r2SCAN predicts that Ta2NbPt (P42/mmc) has a density of states at the Fermi level of 1.19 per eV per atom.

r²SCAN+U+rVV10 gives RbAg2MnBr6 (P1) a density of states at the Fermi level of 0.30 per eV per atom.

r2SCAN gives MgZr2Nb (P4/mmm) a density of states at the Fermi level of 0.98 per eV per atom.

r²SCAN+rVV10 predicts that AuSn4Sb2 (C2/m) has a density of states at the Fermi level of 0.34 per eV per atom.